First-principles data

When Ni₆CuAl₅ (No. 71) is calculated with r²SCAN, the shear modulus is 66.2 GPa, the modulus of elasticity in tension is 177 GPa, the Poisson's ratio ν is 0.34, the density ρ is 6.58 g/cm³, the B is 179 GPa and the universal anisotropy index A^U is 5.7.
When IrZn (C2/m) is calculated with r²SCAN, the mean net atomic charge of Ir from Bader analysis is -0.57 e and the mean net atomic charge of Zn from Bader analysis is 0.57 e.